BiAsO3 (Pna21)
functional: r²SCAN
total spin moment per formula unit: 0.00 μB

Fe2InBr6Cl2 (P1)
functional: r²SCAN+U+rVV10
magnetic moment: 0.00 μB per formula unit

CoNi (No. 187)
functional: r²SCAN
total magnetic moment: 2.6 μB/formula unit

Cs₂V₂HBr₅ (No. 40)
functional: r²SCAN+U
magnetic moment: 0.00 μB/formula unit

FeAgCu₂ (No. 119)
functional: HSE
remark: another spin order may be lower
total magnetic moment: 3.40 μB per formula unit

FeCoP₂ (No. 14)
functional: r²SCAN
net magnetic moment per formula unit: 0.00 μB

antiperovskite Ca₃GeN
functional: r²SCAN
magnetic moment per formula unit: 0.56 μB

HfNb₂CrC₄ (No. 12)
functional: GGA-PBEsol
remark: another spin order may be lower
magnetic moment per formula unit: 1.77 μB

Ti2Pt6B (Fm-3m)
functional: GGA-PBEsol
remark: another spin order may be lower
net moment per formula unit: 0.63 μB

CsNiF₄ (No. 123)
functional: r²SCAN+U
total magnetic moment per formula unit: 0.00 μB

Ba2RuBO6 (Fm-3m)
functional: r²SCAN
remark: not the ground state
total magnetic moment per formula unit: 3.0 μB

MgMn₂PbO₆ (No. 146)
functional: HSE
remark: another spin order may be lower
magnetic moment: 6.0 μB per formula unit

Ag₈MnAs₇Se₁₆ (No. 2)
functional: r²SCANh
magnetic moment per formula unit: 5.00 μB

YTaRhIrSb₂ (No. 24)
functional: r²SCAN
total spin moment per formula unit: 0.00 μB

Rb3Cd2Cl2F5 (I4/mmm)
functional: r²SCAN
magnetic moment: 0.00 μB per formula unit

Li₂CoMn₃O₈ (No. 166)
functional: RPBE
net moment per formula unit: 8.00 μB

La3Zn3Ge2SbO14 (P321)
functional: r²SCAN
net magnetic moment per formula unit: 0.00 μB

RhPd2Pt5 (Fmmm)
functional: r²SCAN
magnetic moment per formula unit: 4.06 μB

Mg₂GaAlAs₂Te₂ (No. 6)
functional: r²SCAN+rVV10
net magnetic moment: 0.00 μB per formula unit

Co₅Ga₄ (No. 139)
functional: r²SCAN
total spin moment: 2.82 μB per formula unit

LiPtAl₂ (No. 225)
functional: r²SCAN
total spin moment per formula unit: 0.00 μB

Cs2ZnMnF6 (P4/mmm)
functional: r²SCAN
magnetic moment: 0.00 μB/formula unit

Cu₂HgGeTe₂S₂ (No. 42)
functional: r²SCAN+rVV10
magnetic moment: 0.00 μB/formula unit

Fe₅B₃ (No. 140)
functional: r²SCAN
magnetic moment: 11.61 μB per formula unit

Cu₂FeI₄ (No. 121)
functional: HSE
magnetic moment: 0.00 μB/formula unit

Mg₃MnO₄ (No. 65)
functional: r²SCAN
magnetic moment per formula unit: 0.00 μB

PbAs2O6 (P-31m)
functional: HSE
magnetic moment: 0.00 μB per formula unit

Eu₂PBr (No. 166)
functional: BEEF-vdW
total spin moment: 14.00 μB per formula unit

TiCoNi₂Sb₄ (No. 156)
functional: r²SCAN+rVV10
remark: the magnetic order is undecided
total spin moment per formula unit: 0.94 μB

L10 PtFe
functional: GGA-PBEsol
magnetic moment: 3.21 μB per formula unit

ScBeC (P-6m2)
functional: GGA-PBEsol
total magnetic moment: 0.00 μB per formula unit

AlB₁₁C₃N₁₀ (No. 39)
functional: r²SCAN
magnetic moment per formula unit: 0.00 μB